Task: estimate the DFT (r2SCAN) result for Ta6FeGa2 (P-62m).
Answer: unit cell volume (Z = 1) 148.0 Å³

Task: estimate the DFT (r2SCAN) result for V3CoRh6 (P21/m).
Answer: unit cell volume (20 atoms) 265.6 Å³

Task: estimate the DFT (PBEsol) result for zinc-blende SiGe (F-43m).
Answer: unit cell volume (8 atoms) 174.7 Å³

Task: estimate the DFT (PBE) result for LuCo4Ni (P-6m2, No. 187).
Answer: unit cell volume (6 atoms) 80.36 Å³

Task: estimate the DFT (PBEsol) result for ScInBN3 (P3m1, No. 156).
Answer: unit cell volume (Z = 1) 58.24 Å³ and volume per atom 9.707 Å³

Q: What does rev-vdW-DF2 give for Sn5SSe5Te4 (P3m1, No. 156)?
A: The unit cell volume is 420.9 Å³, the number of formula units Z is 1 and the volume per atom is 28.06 Å³.

Task: estimate the MACE-MPA-0 (machine-learned potential) result for Sr2HfZrO6 (Amm2, No. 38).
Answer: unit cell volume 291.1 Å³, number of atoms in the cell 20 and volume per atom 14.56 Å³

Q: What does DFT (r2SCAN) give for Zr2TiIr3 (Immm, No. 71)?
A: The unit cell volume is 206.0 Å³ and the number of formula units Z is 2.

Q: What does MACE-MPA-0 (machine-learned potential) give for CsKH6SnO6 (R3)?
A: The unit cell volume (hexagonal axes, 45 atoms) is 565.3 Å³.

Task: estimate the DFT (PBEsol) result for NiSi2 (I4/mcm, No. 140).
Answer: unit cell volume 146.1 Å³ and number of atoms in the cell 12

Q: What does r²SCAN+rVV10 give for InAsSe (P-1, No. 2)?
A: The unit cell volume (Z = 4) is 328.3 Å³.

Task: estimate the DFT (r2SCAN) result for MgZnMo2N4 (P-3m1, No. 164).
Answer: unit cell volume (8 atoms) 79.03 Å³ and volume per atom 9.878 Å³

Q: What does DFT (LDA) give for B2NAs (P-6m2)?
A: The unit cell volume is 50.67 Å³, the number of formula units Z is 1 and the volume per atom is 12.67 Å³.

Q: What does r²SCAN+D4 give for C2PN3Cl4 (Cmcm, No. 63)?
A: The unit cell volume (40 atoms) is 776.8 Å³.

Q: What does DFT (PBEsol) give for ordered SnS1.25Te0.75 (Cm, No. 8)?
A: The unit cell volume is 625.9 Å³ and the number of atoms in the cell is 24.

Task: estimate the PET-OMat-S (machine-learned potential) result for Ag3Pd3GaSb (R3m, No. 160).
Answer: unit cell volume (hexagonal axes) 416.0 Å³ and number of formula units Z 3

Task: estimate the r²SCAN+rVV10 result for KBiTe2 (R-3m, No. 166).
Answer: unit cell volume (hexagonal axes, 12 atoms) 436.3 Å³ and volume per atom 36.36 Å³

Task: estimate the r²SCAN+rVV10 result for CsHf2Se3F3 (P-3).
Answer: unit cell volume (18 atoms) 424.8 Å³

Q: What does PBEsol+D3(BJ)-ATM give for YbB12 (Fm-3m, No. 225)?
A: The unit cell volume is 404.2 Å³ and the number of formula units Z is 4.

Task: estimate the DFT (PBE) result for ScGa2AlN4 (P-4m2, No. 115).
Answer: unit cell volume 97.40 Å³, number of formula units Z 1 and volume per atom 12.18 Å³

Q: What does DFT (r2SCAN) give for Cu2ZrO5 (P21/m)?
A: The unit cell volume (16 atoms) is 188.3 Å³.

Task: estimate the DFT (PBE) result for CaMnBi2 (P4/nmm) (remark: not the ground state).
Answer: unit cell volume (8 atoms) 219.2 Å³ and volume per atom 27.39 Å³

Task: estimate the SCAN result for L12 ZrRh3 (Pm-3m).
Answer: unit cell volume (4 atoms) 60.16 Å³ and volume per atom 15.04 Å³

Q: What does DFT (r2SCAN) give for HfZr2Pt2NiAl3 (Imm2)?
A: The unit cell volume is 611.0 Å³ and the number of formula units Z is 4.